Computed values

compound; space group; case; functional; remark; result
sapphire (aluminum(III) oxide); -; Si replacing O; r2SCAN with HSE06 band edges; further charges may be stable; "double donor level (2+/+) above E_v 4.82 eV; double donor level (2+/+) below E_c 3.27 eV; donor level (+/0) above E_v 5.05 eV; donor level (+/0) below E_c 3.04 eV"
CuC6H8O4·2H2O; No. 2; -; r2SCAN+rVV10; -; "mean phonon frequency ⟨ω⟩ for Cu atoms 201 cm^-1; mean phonon frequency ⟨ω⟩ for H atoms 1676 cm^-1; mean phonon frequency ⟨ω⟩ for C atoms 872 cm^-1; mean phonon frequency ⟨ω⟩ for O atoms 486 cm^-1"
BiNa3O4 (021) surface; No. 13; -; r²SCAN; -; surface energy per unit area 0.8 J/m2
BaIrO6Pd; No. 149; -; r2SCAN+SOC; -; Pd orbital moment for magnetization along [1 −1 0] 0.008 Bohr magnetons
Sb2ZnZr; No. 38; -; r²SCAN; -; "reflectance (λ = 450 nm) 48 %; reflectance (λ = 550 nm) 54 %; reflectance (λ = 633 nm) 51 %; reflectance (λ = 650 nm) 50 %"
In3ScTe6Y2; No. 12; conduction electrons; HSE06+SOC; -; "Seebeck coefficient α for a doping density of 1e+18/cm³ at 900 K 17 μV K⁻¹; Seebeck coefficient α for a doping density of 1e+19/cm³ at 900 K 3 μV K⁻¹; Seebeck coefficient α for a doping density of 1e+20/cm³ at 900 K -118 μV K⁻¹; Seebeck coefficient α for a doping density of 1e+21/cm³ at 900 K -123 μV K⁻¹"
KBOC; No. 160; hole-type charge carriers; r2SCAN+SOC; The holes are so heavy that they may hop rather than move in bands, which the calculation assumes; "peak thermoelectric power factor per relaxation time at room temperature 2.6 ×10¹⁰ W/(m K² s); peak thermoelectric power factor per relaxation time at 600 K 3.9 ×10¹⁰ W/(m K² s); peak thermoelectric power factor per relaxation time at 900 K 4.4 ×10¹⁰ W/(m K² s)"
CoFeN2; No. 160; -; r²SCAN; -; formation enthalpy 0.0 eV/atom
MgScZn4; No. 191; -; r²SCAN; metallic, and in good metals electrons carry most of the heat; "B/G 1.58; longitudinal wave speed c_L 4.92 km s⁻¹; S-wave velocity V_S 2.88 km s⁻¹; Debye sound velocity v_D 3.20 km s⁻¹; T_Debye 372 K; κ_L,min 0.91 W/(m·K)"
Ga4GeSb2Te; No. 121; -; r2SCAN+rVV10; -; "electron effective mass m_n* (density of states) 0.21 m0; effective density of states in the conduction band at room temperature 2.3e+18 per cm³; energy of the next conduction band above the lowest one 0.45 eV; hole mass 0.29 m0; hole DOS effective mass 0.76 m0; 300 K effective density of valence-band states N_V 1.7e+19 per cm³"
Au6Se6Te; No. 166; -; SevenNet-l3i5 (machine-learned potential); -; mean atomic volume 24 Å3/atom
BrCl4GaPb; No. 12; -; r2SCAN+rVV10; -; "E above hull 43 meV per atom; E_coh 3.14 eV/atom; density 3.55 g/cm3; formation energy per atom including spin-orbit coupling -1.259 eV/atom"